DFT results

Compound, Symmetry, Functional, Density of states N(E) averaged over approximately EF ± 0.2 eV [states/eV per atom]
Ti3Nb3Pt2, R32, MS0, 0.589